tetragonal NaLiSrSiO$_{4}$ in I-4, No. 82 by PBE0 -> PBE0 band gap 7.13 eV